Simulation summary

Within HSE, GaSe (gallium selenide) in C2/m, #12 is found to have a computed band gap of 2.16 eV. When GaSe (phase not stated) is measured, the band gap is 2.01 eV.
Within DD-r²SCANH, Na2PtI6 in R-3, #148 is found to have a computed band gap of 2.08 eV.